First-principles data

formula & symmetry & method & result \\
\hline
Mg3PtAu2 & No. 123 & PBEsol & volume of the unit cell 99.73 Å³; number of atoms in the cell 6 \\
SrMg2Cu2Sn2 & No. 166 & PET-MAD-S 1.6 (machine-learned potential) & volume of the unit cell (hexagonal axes, 21 atoms) 467.1 Å³ \\